DFT results

1. CoAu5 [P4/mmm]: DFT-LDA magnetic moment 0.29 μB per atom
2. TiMn2Ga5 [I4/mmm]: r2SCAN meta-GGA magnetic moment 0.75 μB per atom